{"formula": "monoclinic C₁₈H₁₈Br₂N₂", "sg": "P2₁/c, no. 14", "xc": "r²SCAN+rVV10", "volume per atom [Å^3/atom]": 10.5}
{"formula": "monoclinic Cd₂O₅U", "sg": "C2/c, no. 15", "case": "p-type transport", "xc": "HSE06+SOC", "highest power factor normalised by the relaxation time at 300 K [×10¹⁰ W/(m K² s)]": 8.3, "highest power factor normalised by the relaxation time at 600 K [×10¹⁰ W/(m K² s)]": 9.2, "highest power factor normalised by the relaxation time at 900 K [×10¹⁰ W/(m K² s)]": 9.8}
{"formula": "La4Bi2O9", "sg": "P1", "case": "holes", "xc": "r²SCAN+SOC", "absolute Seebeck coefficient S(T = 900 K) at doping level N = 1e+18 cm⁻³ [μV/K]": 760, "absolute Seebeck coefficient S(T = 900 K) at doping level N = 1e+19 cm⁻³ [μV/K]": 561, "absolute Seebeck coefficient S(T = 900 K) at doping level N = 1e+20 cm⁻³ [μV/K]": 362, "absolute Seebeck coefficient S(T = 900 K) at doping level N = 1e+21 cm⁻³ [μV/K]": 162}
{"formula": "rhombohedral AlBiSe₂", "sg": "R-3m, no. 166", "xc": "r²SCAN+rVV10", "rigidity modulus [GPa]": 22.4, "Young's modulus (Y) [GPa]": 60.5, "transverse contraction ratio": 0.35, "crystallographic density Dx [g/cm³]": 6.59, "K [GPa]": 64.7, "universal anisotropy factor AU": 11}
{"formula": "orthorhombic AuSrTe₃Y", "sg": "Pnma, no. 62", "xc": "r²SCAN+rVV10", "formation enthalpy [eV per atom]": -1.39}
{"formula": "orthorhombic Mo₃Ti", "sg": "Immm, no. 71", "xc": "DFT-r2SCAN", "wavenumber of the lowest-lying optical phonon at the Brillouin zone centre (negative if imaginary) [cm-1]": 185.4, "electron-phonon coupling strength λ": 0.319, "electron mean free path at 300 K [nm]": 11.10}
{"formula": "triclinic C₁₂H₇Cl₄NO₂S", "sg": "P-1, no. 2", "xc": "r²SCAN+rVV10", "distance to the convex hull [meV atom⁻¹]": 282, "cohesive energy per atom [eV per atom]": 4.90, "crystallographic density Dx [g/cm³]": 1.76}
{"formula": "La2Ni3SnGe4", "sg": "P-4m2", "xc": "DFT-r2SCAN", "average interband contribution to Im(ε) in the 800–2500 nm range": 31}
{"formula": "La2PtZnSi2", "sg": "P-6m2", "xc": "MS2", "density of states N(E) averaged over approximately EF ± 0.2 eV [states/eV per atom]": 0.779}
{"formula": "monoclinic Al₄W", "sg": "Cm, no. 8", "case": "temperature: 300 K", "xc": "DFT-r2SCAN", "median phonon group velocity (heat-carrying modes, κ_max direction) [km/s]": 2.4, "median phonon lifetime (heat-carrying modes, κ_max direction) [ps]": 7.6}
{"formula": "kermesite (antimony oxysulfide)", "xc": "HSE06+SOC", "intrinsic Seebeck coefficient at 900 K [μV/K]": -663}
{"formula": "cubic cerous oxide (Ce₂O₃)", "sg": "Ia-3, no. 206", "xc": "r²SCAN+U and HSE06", "frequency of the strongest IR mode [cm-1]": 285, "intensity of the strongest IR band [km/mol]": 1695, "IR intensity summed over all modes [km/mol]": 4339, "ωLO,max [cm-1]": 540}
{"formula": "trigonal CoO₆Pd₂", "sg": "P-31m, no. 162", "xc": "r²SCAN+SOC", "MAE/V [MJ/m³]": 0.28, "magnetocrystalline anisotropy energy [meV per magnetic atom]": 0.17}
{"formula": "Mn2Au4Zn3", "sg": "C2/m", "xc": "DFT-r2SCAN", "unscreened plasma frequency [eV]": 4.96, "vF,rms [×10⁵ m/s]": 6.17, "product of resistivity and mean free path [×10⁻¹⁶ Ω m²]": 13.8, "smallest principal plasma frequency [eV]": 4.41, "plasma frequency along the direction where it is highest [eV]": 5.21, "product of resistivity and electron mean free path along the most favourable axis [×10⁻¹⁶ Ω m²]": 12.5}
{"formula": "Mg5ZrZn6", "sg": "Cmmm", "xc": "DFT-r2SCAN", "NN Mg–Zn separation [Å]": 2.77, "NN Zr–Zn separation [Å]": 2.84}
{"formula": "Ca3SnTe4", "sg": "R-3m", "xc": "r²SCAN+rVV10", "volume per atom [Å^3/atom]": 32.2}
{"formula": "monoclinic yttrium zirconate (Y₂Zr₂O₇)", "sg": "C2/m, no. 12", "xc": "DFT-r2SCAN", "theoretical lowest direct bandgap [eV]": 5.00}
{"formula": "rhombohedral CoCu₅Pt", "sg": "R3m, no. 160", "case": "+1.2% (0001) biaxial strain", "xc": "EAM (force field)", "energy relative to the unstrained structure [meV atom⁻¹]": 2.722, "half-trace of the in-plane stress tensor (compression negative) [GPa]": 2.880}
{"formula": "cubic Cl₆Cs₂SnSr", "sg": "Fm-3m, no. 225", "xc": "PET-MAD-S 1.6 (machine-learned potential)", "formation enthalpy [eV per atom]": -2.13}
{"formula": "rhombohedral CaNi₃", "sg": "R-3m, no. 166", "case": "(01-12) slab, terminated by 3 Ni, with Ca beneath", "xc": "DFT-r2SCAN", "outward relaxation of surface Ni atoms relative to the slab center [Å]": -0.16}
{"formula": "orthorhombic FeIr₂V", "sg": "Pmmm, no. 47", "xc": "DFT (LDA)", "remark": "doubtful: it includes the strain energy of another functional's geometry", "formation enthalpy [eV per atom]": -0.27}
{"formula": "Hf3Zr2Al", "sg": "Cmmm", "xc": "DFT-r2SCAN", "electric field gradient Vzz at Zr [×10²¹ V/m²]": -1.14, "electric field gradient asymmetry η at the zirconium nucleus": 0.27, "Zr quadrupolar coupling constant CQ (absolute value) [MHz]": 4.85, "maximum zirconium nuclear quadrupole resonance (NQR) frequency [MHz]": 1.43, "electric field gradient Vzz at Al [×10²¹ V/m²]": 0.68, "electric field gradient asymmetry η at the aluminum nucleus": 0.35}
{"formula": "orthorhombic Al₂B₂Cr₂Ir", "sg": "Cmmm, no. 65", "xc": "DFT-r2SCAN", "Im ε_inter at ħω = 0.5 eV": 15, "Im ε_inter at ħω = 0.75 eV": 6.2, "Im ε_inter at ħω = 1 eV": 12, "Im ε_inter at ħω = 1.25 eV": 20, "Im ε_inter at ħω = 1.5 eV": 22, "Im ε_inter at ħω = 2 eV": 18}
{"formula": "hexagonal AuInSn", "sg": "P6₃mc, no. 186", "xc": "SCAN+rVV10", "volume per atom [Å^3/atom]": 23.5}